First-principles data

InAuCuSb (P3m1) by DFT-PBEsol => cell volume per atom 20.3 Å^3/atom
TiSn2S6 (C2/m, monoclinic), 2D slab, number of layers: 2 by PBE+D3(BJ) => cleavage energy 0.37 J/m2